First-principles data

DFT-r2SCAN run on CdBiO2I (I4mm) finished: lowest optical phonon frequency at Γ (imaginary shown as negative) = 15.96 cm^-1
r2SCAN+rVV10 run on RbCaPS4 (P21/m) finished: mean net atomic charge of Rb from Bader analysis = 0.84 e, mean net atomic charge of Ca from Bader analysis = 1.55 e, mean net atomic charge of P from Bader analysis = 1.62 e, mean net atomic charge of S from Bader analysis = -1.00 e
PET-OMat-S (machine-learned potential) run on MnFeAl12 (Amm2), V(Al)× defect (next to 9 Al, 1 Fe and 1 Mn), 28-atom supercell, referenced to the pure elements finished: E_form = 1.32 eV
r2SCAN shifted to the HSE06 gap run on CaIrVO6 (C2/c) finished: n(589 nm) at 8° from c = 2.57, principal refractive index at 589 nm (17° from a) = 3.73, principal refractive index at 589 nm (14° from b) = 3.99